[r2SCAN+rVV10 with HSE06 band edges] titanium aluminide (110)/TiPtGe (110) contact (remark: this method failed a lab check: a barrier's change between two metals on one substrate): n-SBH = 0.989 eV, p-SBH = 0.516 eV
[r2SCAN+rVV10] Cs3Dy2YTe6 [#12]: valence-band separation Ev1 − Ev2 = 0.00 eV
[r2SCAN+rVV10] AgTe2Se3 [#71]: small-sphere absorption in water over the 400–700 nm range = 9.9 μm²/μm³, small-sphere absorption in water over the 700–1350 nm range = 3.5 μm²/μm³
[r²SCAN] (10-11) Mg2NiCu3 surface [#166], terminated by Mg over Cu: WF = 4.0 eV
[PBEsol+D3] Ni2In-type Mg2Sn [#194]: heat of formation = -0.1 eV/atom; vs experiment: Mg2Sn (fluorite structure, Fm-3m): formation enthalpy -74 kJ/mol (relative to gray tin)
[HSE06 + SOC] Cd2SeS [#115], conduction electrons: maximum S²σ/τ at room temperature = 1.5 ×10¹⁰ W/(m K² s), maximum S²σ/τ at 600 K = 4.1 ×10¹⁰ W/(m K² s), maximum S²σ/τ at 900 K = 7.4 ×10¹⁰ W/(m K² s)
[r²SCAN] Li4TaNb3O12 [#146]: distance between the nearest niobium and oxygen atoms = 1.88 angstrom, distance between the nearest tantalum and oxygen atoms = 1.89 angstrom, distance between the nearest lithium and oxygen atoms = 2.04 angstrom
[revTPSS] B1 TiC: heat of formation = -1.0 eV/atom; vs experiment: formation enthalpy -183.8 kJ/mol (face-centred cubic, 298 K)
[MACE-MPA-0+D3(BJ) (machine-learned potential)] Ag2TlBiI4Br2 [P1]: VRH shear modulus G = 4.04 GPa, Young's modulus E in the Hill approximation = 11.18 GPa, ν_VRH = 0.385, longitudinal wave velocity of the polycrystalline aggregate = 1.924 km/s, transverse sound velocity vt of the polycrystalline aggregate = 0.832 km/s, Debye temperature from elastic constants = 84.04 K
[HSE06] Sr2Cu2FeAlO7 [Ima2]: maximum absolute site-projected moment within Fe spheres = 3.75 μ_B, maximum absolute site-projected moment within Cu spheres = 0.70 μ_B, maximum absolute site-projected moment within O spheres = 0.17 μ_B
[PBEsol] Cd4BeS5 [#119]: heat of formation = -0.7 eV/atom
[r²SCAN] Ag2Cr2GeS6 [C2/m], (001) surface, ending in half a plane of Ag over 3 S, from the bulk band edges: surface ionization energy = 4.3 eV
[r2SCAN shifted to the HSE06 gap + SOC] Na6SrI8 [Fm-3m]: direct optical absorption onset E_onset at 10 μm⁻¹ = 5.38 eV, direct absorption coefficient at 589 nm = 0.00 per μm, theoretical maximum power conversion efficiency of a 0.5 μm thick solar cell from direct absorption = 0.0 %
[r2SCAN+rVV10] Co2AsTe2 [P63/mmc]: computed VBM–CBM gap = 0.0 eV
[HSE06] amorphous La40O60, Co atom occupying a La site (Co(La)) (remark: this method missed its lab check; a learned potential made the glass): σ of the vertical level E − EV over sites, q = +1 → 0 = 0.19 eV, σ of the vertical level E − EV over sites, q = 0 → -1 = 0.37 eV, σ of the vertical level E − EV over sites, q = -1 → 0 = 0.25 eV, σ of the vertical level E − EV over sites, q = -1 → -2 = 0.39 eV, σ of the vertical level E − EV over sites, q = -2 → -1 = 0.56 eV
[r²SCAN] Pt4Ni3Sn [#139], ferromagnetically ordered: D(E) averaged from about 0.4 eV below to about 0.4 eV above EF = 0.829 states/eV per atom, spin polarization around the Fermi energy = -59.00 %, maximum site-projected spin moment = 0.955 μ_B
[r2SCAN+rVV10] copper (100)/tantalum arsenide (001): shortest film–substrate distance = 2.41 angstrom
[r2SCAN with HSE06 band edges] NiSi on AlP(001) (remark: this method failed a lab check: a barrier's change between two contacts on one III–V crystal; this method failed a lab check: a barrier's change between two nitrides or other such compounds on Si or Ge): n-SBH = 0.66 eV, p-SBH = 1.60 eV
[r²SCAN] ScCuGa2 [#63]: V/N = 16 Å^3/atom
[r²SCAN] BaMo3O10 [#14]: powder SHG coefficient = 0.00 pm/V, largest nonlinear optical coefficient d with fundamental and second harmonic polarised in the same direction = 0.00 pm/V
[r²SCAN] BaMg2(AsO4)2 [R-3], at 600 K: median phonon mean free path for heat conduction = 4.0 nm, median group velocity of heat-carrying phonons = 2.6 km/s, median lifetime of heat-carrying phonons = 1.4 ps
[HSE06] amorphous W25O75, Sb atom occupying a W site (Sb(W)) (remark: this method missed its lab check; a learned potential made the glass): σ of the vertical level E − EV over sites, q = 0 → -1 = 0.34 eV, σ of the vertical level E − EV over sites, q = -2 → -1 = 0.61 eV, σ of the vertical level E − EV over sites, q = -3 → -2 = 0.46 eV
[r2SCAN+rVV10] CsMg4AsP2 [P4/mmm]: occupation n_3p per P atom = 4.9, band center ε_3p − E_VBM of occupied P states = -1.19 eV
[HSE06 + SOC] Sr2CaIn2As4 [#12], positive charge carriers (holes): maximum S²σ/τ at room temperature = 6.8 ×10¹⁰ W/(m K² s), maximum S²σ/τ at 600 K = 19 ×10¹⁰ W/(m K² s), maximum S²σ/τ at 900 K = 35 ×10¹⁰ W/(m K² s)
[r2SCAN+rVV10] Aea2 Si2CN4(100) on Fm-3m Ag(111) (remark: this method missed its lab check): film's static dielectric constant along the surface normal = 5.12
[r2SCAN+rVV10] yttrium fluoride (010)/Ba5Sb4 (201): work of separation = 0.73 J/m², shortest film–substrate distance = 2.48 angstrom, potential step due to the interface dipole = 0.69 eV
[LDA (VWN)] Ta2CSeTe, sheet: D(E) averaged from about 0.2 eV below to about 0.2 eV above EF = 0.193 states/eV per atom
[MS-PBEl] Co2CuPtIr2Si6 [Pm] (remark: doubtful: the cells may differ in a second way, such as a distortion that only some of them made, so their differences needn't come from the stated change): D(E) averaged from about 0.4 eV below to about 0.4 eV above EF = 0.355 states/eV per atom
[r2SCAN+rVV10] Li2Nb4O11 [#12]: valence-band separation Ev1 − Ev2 = 0.13 eV
[r²SCAN] DyGa3 [#221]: main component Vzz of the EFG tensor at Dy = 0.00 ×10²¹ V/m², main component Vzz of the EFG tensor at Ga = 7.44 ×10²¹ V/m², (Vxx − Vyy)/Vzz at the Ga site = 0.00, unsigned quadrupole coupling constant (QCC) of Ga = 30.8 MHz, frequency of the uppermost Ga NQR line = 15.4 MHz
[r²SCAN] ScPdAgGa [F-43m]: absorptive part of the interband relative permittivity at 3 eV = 9.8, absorptive part of the interband relative permittivity at 5 eV = 12
[r2SCAN+U] Fe2WO6 [Pnnm]: mh* along b = 0.99 m₀, hole effective mass along the c axis = 1.2 m₀, a-axis hole effective mass = 2.4 m₀